Computed values

## amorphous Ta0.76Mo0.19Ni0.05
r2SCAN results
remark: a learned potential made the glass; some cells are partly ordered; not converged
thermopower at 300 K: 3.7 μV/K

## amorphous Mo44B40Ti10W6
r2SCAN results
remark: a learned potential made the glass; not converged
thermopower at 300 K: 0.1 μV/K